Ni5AsTe2 (I4/mmm) by rev-vdW-DF2 (remark: doubtful: it includes the strain energy of another functional's geometry) -> formation energy -0.19 eV/atom
cubic titanium zirconium oxide Ti<sub>3</sub>ZrO (Pm-3m) by r2SCAN -> formation energy -1.14 eV/atom
orthorhombic Sr-Ni-Cu compound Sr<sub>2</sub>Ni<sub>5</sub>Cu<sub>5</sub> (Pmmm) by r2SCAN -> formation energy -0.03 eV/atom
Sc4C2Bi (R-3m) by r2SCAN -> formation energy -0.67 eV/atom
tetragonal AgCuMgSiTe<sub>4</sub> (I-4) by HSE06+D3 -> formation energy -0.31 eV/atom
CaRuSb2Te6 (Pmc21) by r2SCAN+rVV10 -> formation energy -0.48 eV/atom
monoclinic H<sub>4</sub>ZnO<sub>2</sub>F<sub>2</sub> (C2/m) by rev-vdW-DF2 -> formation energy -1.51 eV/atom
hexagonal zirconium osmium boride ZrOs<sub>3</sub>B<sub>2</sub> (P6/mmm) by MS-B86bl -> formation energy -0.31 eV/atom
triclinic C<sub>12</sub>H<sub>12</sub>Br<sub>4</sub>CuN<sub>2</sub> (P-1) by HSE06+D3(BJ) -> formation energy -0.16 eV/atom
monoclinic chromium(II) sulfide by PBEsol -> formation energy -0.55 eV/atom; vs expt.: formation enthalpy = -155.6 kJ/mol (monoclinic, 298 K)
Na3FeH7 (P42/mnm) by r2SCAN -> formation energy -0.22 eV/atom
trigonal Ti-Ni-Cu-Al compound TiNiCuAl (P-3m1) by vdW-DF2 (remark: doubtful: it includes the strain energy of another functional's geometry) -> formation energy -0.36 eV/atom